Within GGA-PBEsol, LiBGeS4 (I-4) is found to have a directionally averaged hole effective mass (harmonic mean) of 0.689 m_e, a modulus of rigidity (Hill average) of 22.59 GPa, a Young's modulus (Voigt–Reuss–Hill average) of 57.88 GPa, a C11 of 73.80 GPa and a C12 of 16.84 GPa.
Within an independent-particle absorption spectrum (r2SCAN+rVV10, shifted to HSE06's gap), K4BeP2 (R-3m) (remark: by direct transitions alone, 0.73 eV above the indirect gap) is found to have a threshold energy hν for an absorption coefficient of 1 per micron of 2.62 eV.
Within r2SCAN+U, La2CoVO6 (P-1) is found to have an average volume per atom of 12.1 Å3/atom.
Cu (Fm-3m) (-1.5% biaxial strain in the (001) plane) was studied in ADP (force field), where its total energy per atom referenced to zero strain equals 2.100 meV atom⁻¹ and its mean in-plane stress (negative in compression) equals -1.979 GPa.
Within r²SCAN, LuTa2B6 (P6/mmm) is found to have a mass per unit volume of 11.53 g/cc, a cohesive energy of 7.18 eV per atom and a density of states at the Fermi level of 0.19 per eV per atom.
Within GGA-PBE, Ta4Ir2B11 (P-3m1) (without spin polarization) is found to have a mass per unit volume of 12.38 g/cc, a cohesive energy of 7.30 eV per atom and a density of states at the Fermi level of 0.20 per eV per atom.
TlLuZr3S8 (Cm) was studied in HSE, where its computed electronic band gap equals 1.94 eV.
Mg3Hg3S5Se (P3m1) was studied in GGA-PBEsol (remark: doubtful: the gap is so narrow that the bands may be crossed or inverted), where its computed electronic band gap equals 0.13 eV.
Within DFT-LDA, MgZnTh2N4 (Pmc21) is found to have a mass per unit volume of 9.57 g/cc.
V7Al3 (I4/m) was studied in r²SCAN, where its max. atomic moment equals 1.88 μ_B, its μ_0M_s equals 0.00 T and its magnitude of the spin polarization at the Fermi level equals 0.0 %.
Within GGA-PBEsol, ZrPt3 (P63/mmc) (remark: doubtful) is found to have a phonon resistivity ρph perpendicular to c at T = 300 K of 23.46 μΩ cm, a c-axis resistivity due to electron-phonon scattering at 300 K of 17.44 μΩ cm, an electron-phonon coupling constant λ of 0.100 and a 300 K electron mean free path of 59.39 nm.
Within r2SCAN+rVV10, YMn4Cu2Ge2 (I4/mmm) is found to have an average volume per atom of 15.8 Å3/atom.